Calculated properties

TiTaGe2Si2 in F222 by AM05 -> cell volume V 355.5 Å³, number of formula units Z 4